Task: estimate the r2SCAN meta-GGA result for Sc5O6 (C2/m).
Answer: r2SCAN resistivity of a square wire of width 8 nm at room temperature 24.1 μΩ cm